DFT results

r2SCAN predicts that Sc4OsCu2Ga [R-3m] has a CIELAB lightness L* of 71, a CIELAB red-green coordinate a* of -3, a b* of -4 and a C* (CIELAB color) of 5.

r2SCAN predicts that epsilon-Ti2N [P42/mnm] has a CIELAB lightness L* of 76, a CIELAB red-green coordinate a* of -2, a b* of 2 and a C* (CIELAB color) of 3.

r2SCAN gives CaAu2Sb [Pmmm] a CIELAB lightness L* of 74, a CIELAB red-green coordinate a* of -3, a b* of 0.00 and a C* (CIELAB color) of 3.

r2SCAN gives Sc2MgPt4Zn [R-3m] a CIELAB lightness L* of 81, a CIELAB red-green coordinate a* of 8, a b* of 27 and a C* (CIELAB color) of 28.

r2SCAN predicts that HfPdAgAl [F-43m] has a CIELAB lightness L* of 71, a CIELAB red-green coordinate a* of 10, a b* of 4 and a C* (CIELAB color) of 11.

r2SCAN gives Pd4Cu3In2 [C2/m] a CIELAB lightness L* of 83, a CIELAB red-green coordinate a* of 0.00, a b* of 9 and a C* (CIELAB color) of 9.

r2SCAN predicts that MgPt2O6 [P-31m] has a CIELAB lightness L* of 48, a CIELAB red-green coordinate a* of -4, a b* of -6 and a C* (CIELAB color) of 7.

r2SCAN predicts that Rh3Pd2 [R-3m] has a CIELAB lightness L* of 91, a CIELAB red-green coordinate a* of 0.00, a b* of 3 and a C* (CIELAB color) of 3.

r2SCAN predicts that Sc3Ag2Al4 [C2/m] has a CIELAB lightness L* of 75, a CIELAB red-green coordinate a* of 0.00, a b* of 10 and a C* (CIELAB color) of 10.

r2SCAN gives La4Ag3Ga2 [P-3m1] a CIELAB lightness L* of 83, a CIELAB red-green coordinate a* of 0.00, a b* of 8 and a C* (CIELAB color) of 8.

r2SCAN gives La2Pt2Au [P4/mbm] a CIELAB lightness L* of 72, a CIELAB red-green coordinate a* of 6, a b* of -1 and a C* (CIELAB color) of 6.

r2SCAN+rVV10 predicts that Sr2GaSnN [P2_1/m] has a CIELAB lightness L* of 68, a CIELAB red-green coordinate a* of -3, a b* of -4 and a C* (CIELAB color) of 5.

r2SCAN gives ZrIrZn11 [C2/m] a CIELAB lightness L* of 78, a CIELAB red-green coordinate a* of 2, a b* of 3 and a C* (CIELAB color) of 4.

r2SCAN gives Y2Ga3Si [Pmm2] a CIELAB lightness L* of 80, a CIELAB red-green coordinate a* of 0.00, a b* of 7 and a C* (CIELAB color) of 7.

r2SCAN predicts that FeNiIr2 [I-4m2] has a CIELAB lightness L* of 86, a CIELAB red-green coordinate a* of -1, a b* of 0.00 and a C* (CIELAB color) of 1.

r2SCAN gives SmAlGe [I41md] a CIELAB lightness L* of 77, a CIELAB red-green coordinate a* of -1, a b* of 7 and a C* (CIELAB color) of 7.

r2SCAN+U predicts that YCr2O6 [P-31m] has a CIELAB lightness L* of 48, a CIELAB red-green coordinate a* of 3, a b* of 5 and a C* (CIELAB color) of 6.

r2SCAN predicts that Pt3Cu4Au [I4/mmm] has a CIELAB lightness L* of 81, a CIELAB red-green coordinate a* of 2, a b* of 1 and a C* (CIELAB color) of 2.

r2SCAN predicts that VCrIr2 [P4/mmm] has a CIELAB lightness L* of 83, a CIELAB red-green coordinate a* of -1, a b* of 0.00 and a C* (CIELAB color) of 1.

r2SCAN+rVV10 gives La3AlO [Pm-3m] a CIELAB lightness L* of 83 and a CIELAB red-green coordinate a* of 4.

r2SCAN predicts that Pt3Sn2Bi [Cmcm] has a CIELAB lightness L* of 84, a CIELAB red-green coordinate a* of -1, a b* of 7 and a C* (CIELAB color) of 7.

r2SCAN gives SrLaMg2Rh [P4/mmm] a CIELAB lightness L* of 74, a CIELAB red-green coordinate a* of -6, a b* of 4 and a C* (CIELAB color) of 7.